At the r2SCAN with HSE06 band edges level, interstitial antimony (Sb<sub>i</sub>) in Tb<sub>3</sub>Cu<sub>3</sub>Sb<sub>4</sub> (I-43d) (defect formation energy minimized over growth conditions) (remark: further charges may be stable) shows a formation energy with Fermi level at valence band top (charge +3) of 3.24 eV, a formation energy with Fermi level at valence band top (charge +1) of 3.06 eV and a formation energy with Fermi level at valence band top (charge 0) of 3.63 eV. At the Boltzmann equation in PET-MAD, on a structure that the potential relaxed and DFT didn't level, K<sub>2</sub>HfTaON<sub>3</sub> (Pbca) (temperature: 300) shows a mean lattice thermal conductivity at 300 K by the Boltzmann equation in a learned potential of 1.30 W/(m K), a mean lattice thermal conductivity with one isotope of each element at 300 K by the Boltzmann equation in a learned potential of 1.30 W/(m K), a mean width of the phonons, as a share of their frequency, at 300 K by the Boltzmann equation in a learned potential of 4.33 %, a share of the lattice thermal conductivity that is tunnelling between modes at 300 K by the Boltzmann equation in a learned potential of 36.30 %, a share of the heat-carrying phonons' scattering that is by four-phonon collisions at 300 K by the Boltzmann equation in a learned potential of 15.3 % and a free path beyond which half of the heat is carried at 300 K by the Boltzmann equation in a learned potential of 8.3 nm. According to r2SCAN meta-GGA, MoPt2-type VNi<sub>2</sub> has a states at the Fermi level per eV per atom of its element (V 3d) of 1.06 and a states at the Fermi level per eV per atom of its element (Ni 3d) of 0.59. At the HSE06 hybrid DFT level, the tantalum–silicon complex (TaHf–SiHf) in HfO<sub>2</sub> (Pca2<sub>1</sub>) (remark: some electrons of Si_Hf–Ta_Hf(-4) may be the host's own; the host may rearrange around Si_Hf–Ta_Hf(-4)) shows a binding energy (positive if they attract) (Si_Hf(-2) + Ta_Hf(-2) → Si_Hf–Ta_Hf(-4)) of -0.07 eV.